AuBO3 [P21/m] was studied in r²SCAN+rVV10, where its net moment per formula unit equals 0.00 μB.
AmO2 [Fm-3m] was studied in DFT (r2SCAN), where its total spin moment equals 5.00 μB per formula unit.
YCuF<sub>6</sub> [#148] was studied in PBEsol+U (remark: other calculations of this phase find no net moment), where its magnetic moment equals 2.0 μB per formula unit.
Within r²SCAN+rVV10, LiCuAl2Te4 [I-4] is found to have a magnetic moment of 0.00 μB/formula unit.